Task: estimate the r²SCAN result for Al4AgCs3O8 in No. 2.
Answer: density 4.11 g/cm³, energy above competing phases 83 meV/atom and cohesive energy 5.17 eV/atom

Task: estimate the r²SCAN result for Sr2EuP2O8 in No. 166.
Answer: field gradient Vzz (Sr) -4.45 ×10²¹ V/m², field gradient's asymmetry (Sr) 0.00, quadrupole coupling size (Sr) 32.8 MHz, highest NQR line (Sr) 5.47 MHz, field gradient Vzz (Eu) -22.9 ×10²¹ V/m² and field gradient's asymmetry (Eu) 0.00

Task: estimate the HSE result for RbN3 in No. 166 (remark: doubtful).
Answer: hole mass (harmonic mean over directions) 2.179 m_e

Q: What does r²SCAN give for cubic Mg3P2?
A: The electronic permittivity is 6.41, the lowest optical vibration at Γ is 103 cm⁻¹, the highest vibration at Γ, with the longitudinal shift is 412 cm⁻¹ and the mean frequency of the polar vibrations is 275 cm⁻¹.

Task: estimate the r2SCAN with HSE06 band edges result for PtSn on ZnO(10-10) (remark: this method failed its lab check).
Answer: electron barrier 0.22 eV and hole barrier 2.28 eV

Task: estimate the r²SCAN result for a neutral Al vacancy (site 1 of 2) in Ba2Al3 in P-1 (30-atom cell).
Answer: mean outward shift of the defect site's first shell of neighbours -0.086 Å and largest shift of a host atom 0.351 Å

Q: What does r2SCAN+U give for CrSnSbO6 in P42nm (at 300 K)?
A: The median free path (heat carriers) is 130 nm, the median speed (heat carriers) is 3.9 km/s and the median lifetime (heat carriers) is 30 ps.

Task: estimate the r2SCAN+rVV10 result for BiLa3Te3 in No. 148.
Answer: bulk modulus 44 GPa

Task: estimate the band alignment in G0W0 (on r2SCAN's bands) result for the (0001) facet of In2Ca2S5 in No. 164.
Answer: surface ionisation energy by G0W0 at the most stable face 6.99 eV and surface electron affinity by G0W0 4.80 eV

Q: What does r²SCAN give for Sc6P5S in No. 12?
A: The bulk modulus is 104 GPa.

Task: estimate the r2SCAN with spin–orbit coupling result for hole carriers in La2O2Te in No. 139.
Answer: Seebeck coefficient at 300 K (doping 1e+18 per cm³) 484 μV/K, Seebeck coefficient at 300 K (doping 1e+19 per cm³) 294 μV/K, Seebeck coefficient at 300 K (doping 1e+20 per cm³) 160 μV/K and Seebeck coefficient at 300 K (doping 1e+21 per cm³) 89 μV/K

Task: estimate the r²SCAN result for Ga3IrDy2 in No. 194.
Answer: volume 18.4 Å³ per atom